Computed values

r2SCAN+U predicts that monoclinic Na2LiNpCl8 in P2/m has a unit cell volume (12 atoms) of 328.0 Å³ and a volume per atom of 27.33 Å³.